- HfPt2Se5Te in Cm: optB88-vdW average volume per atom 25 Å³ per atom
- ScNb2B6 in P6/mmm: hybrid DFT (HSE06) average volume per atom 9 Å³ per atom